Simulation summary

At the r2SCAN level, AsS5Y6 (C2/m) shows a VLT (10 nm film) of 85 %, a width of the hyperbolic frequency range of 0.00 eV and an interband ε2 averaged over 800–2500 nm of 3.3.
At the r2SCAN level, Ba5SrZn6 (Cmmm) shows a VLT (10 nm film) of 34 %, a width of the hyperbolic frequency range of 0.00 eV and an interband ε2 averaged over 800–2500 nm of 25.
According to r2SCAN, Sc3Zr2TaN6 (C2/m) has a VLT (10 nm film) of 78 %, a width of the hyperbolic frequency range of 0.00 eV and an interband ε2 averaged over 800–2500 nm of 13.
At the r2SCAN level, Ag4AlBa (P-6m2) shows a VLT (10 nm film) of 48 %, a width of the hyperbolic frequency range of 0.00 eV and an interband ε2 averaged over 800–2500 nm of 30.
According to r2SCAN, MgS6Y5 (C2/m) has a VLT (10 nm film) of 73 %, a width of the hyperbolic frequency range of 0.00 eV and an interband ε2 averaged over 800–2500 nm of 36.
At the r2SCAN level, Ba2BiHfO6 (I4/m) shows a VLT (10 nm film) of 73 %, a width of the hyperbolic frequency range of 0.02 eV and an interband ε2 averaged over 800–2500 nm of 0.00.
According to r2SCAN, BaC6 (P6_3/mmc) has a VLT (10 nm film) of 73 %, a width of the hyperbolic frequency range of 0.56 eV and an interband ε2 averaged over 800–2500 nm of 6.6.
According to r2SCAN, CaCuZn2 (R3m) has a VLT (10 nm film) of 46 %, a width of the hyperbolic frequency range of 0.00 eV and an interband ε2 averaged over 800–2500 nm of 18.
According to r2SCAN+rVV10, AgAu2Cl9K3 (P-3m1) has a VLT (10 nm film) of 90 %, a width of the hyperbolic frequency range of 0.00 eV and an interband ε2 averaged over 800–2500 nm of 13.
At the r2SCAN level, N3Y2Zr (I4/mmm) shows a VLT (10 nm film) of 91 %, a width of the hyperbolic frequency range of 0.00 eV and an interband ε2 averaged over 800–2500 nm of 0.49.
At the r2SCAN level, AuBaGe (P-6m2) shows a VLT (10 nm film) of 40 %, a width of the hyperbolic frequency range of 0.24 eV and an interband ε2 averaged over 800–2500 nm of 14.
At the r2SCAN+rVV10 level, CaTe5Y4 (I4/m) shows a VLT (10 nm film) of 81 %, a width of the hyperbolic frequency range of 0.00 eV and an interband ε2 averaged over 800–2500 nm of 6.5.
According to r2SCAN, CsHgNa3 (P2_1/m) has a VLT (10 nm film) of 63 %, a width of the hyperbolic frequency range of 0.00 eV and an interband ε2 averaged over 800–2500 nm of 25.
According to r2SCAN+rVV10, RuS4Ta (Amm2) has a VLT (10 nm film) of 33 %, a width of the hyperbolic frequency range of 0.19 eV and an interband ε2 averaged over 800–2500 nm of 2.8.
According to r2SCAN, Sr3Mg4Ag4 (Immm) has a VLT (10 nm film) of 42 %, a width of the hyperbolic frequency range of 0.00 eV and an interband ε2 averaged over 800–2500 nm of 47.
According to r2SCAN, Ag3Mg (P6_3/mmc) has a VLT (10 nm film) of 43 %, a width of the hyperbolic frequency range of 0.00 eV and an interband ε2 averaged over 800–2500 nm of 24.